Simulation summary

HSE06 gives HfSeS (P3m1) a calculated bandgap of 1.47 eV.